Computed values

[DFT (r2SCAN)] Ca2TiSnO6 (space group Fm-3m): unit cell volume (Z = 4) = 487.7 Å³
[DFT (r2SCAN)] Pd2Se (space group I4/mmm, No. 139): volume of the conventional unit cell = 248.3 Å³, number of atoms in the cell = 12, volume per atom = 20.69 Å³